Computed values

## Sc4Ir5Ga [P4/mmm]
r2SCAN meta-GGA results
C11: 259 GPa
C12: 177 GPa
C13: 135 GPa
C33: 308 GPa
C44: 89.9 GPa
C66: 100 GPa

## Ba2AlSbSe5 [Cmc2_1]
r2SCAN+rVV10 results
C11: 84.0 GPa
C12: 24.2 GPa
C13: 32.6 GPa
C22: 59.7 GPa
C23: 30.4 GPa
C33: 53.5 GPa

## C3H5LiO2 [P2_1/c]
r2SCAN+rVV10 results
C44: 12.4 GPa
C55: 5.9 GPa
C66: 8.1 GPa
C15: 0.4 GPa
C25: 0.5 GPa
C35: 0.8 GPa

## Ca6Si2O [Fm-3m]
r2SCAN meta-GGA results
C11: 99.9 GPa
C12: 21.3 GPa
C44: 45.3 GPa